{"formula": "Al2O3", "sg": "Pna21", "xc": "PBEsol", "unit cell volume (40 atoms) [Å³]": 361.6}
{"formula": "B20 MnSi", "xc": "HSEsol", "unit cell volume (8 atoms) [Å³]": 100.5}
{"formula": "RaSrAt4", "sg": "Pm", "xc": "r2SCAN+rVV10", "unit cell volume (Z = 1) [Å³]": 298.4, "volume per atom [Å³]": 49.74}
{"formula": "MgIn2S4", "sg": "Imma, orthorhombic", "xc": "r2SCANh", "unit cell volume (Z = 4) [Å³]": 618.5}
{"formula": "Mn3Co3Ge2", "sg": "Amm2, orthorhombic", "xc": "PBE", "unit cell volume [Å³]": 188.1, "number of formula units Z": 2}
{"formula": "SnGeSb2Te5", "sg": "R3m, rhombohedral", "xc": "LDA", "unit cell volume (hexagonal axes, Z = 3) [Å³]": 812.6}
{"formula": "Al2InGaO6", "sg": "P-3m1, trigonal", "xc": "PBE", "unit cell volume [Å³]": 105.1, "number of formula units Z": 1}
{"formula": "Hf2TiCN2", "sg": "I4/mmm, tetragonal", "xc": "SCAN", "unit cell volume [Å³]": 133.0, "number of atoms in the cell": 12, "volume per atom [Å³]": 11.08}
{"formula": "Hg2TeSe", "sg": "Fmmm", "xc": "PBE", "unit cell volume (32 atoms) [Å³]": 914.2}
{"formula": "AuInO2", "sg": "P6_3/mmc, hexagonal", "xc": "PET-OMAD-S (machine-learned potential)", "unit cell volume [Å³]": 117.1, "number of formula units Z": 2}
{"formula": "GePbC3", "sg": "R-3m, rhombohedral", "xc": "rVV10", "unit cell volume (hexagonal axes) [Å³]": 424.8, "number of atoms in the cell": 30}
{"formula": "Sc3PtN", "sg": "Cmcm, orthorhombic", "xc": "r²SCAN", "unit cell volume [Å³]": 330.6, "number of formula units Z": 4}